Q: What does MACE-MPA-0 (machine-learned potential) give for La2Mg5Zn3 (C2, no. 5)?
A: The cell volume V is 494.0 Å³ and the number of formula units Z is 2.